Simulation summary

Within r²SCAN+rVV10, WVSe4 in Pmmn is found to have a volume of the unit cell (Z = 2) of 246.8 Å³ and a volume per atom of 20.57 Å³.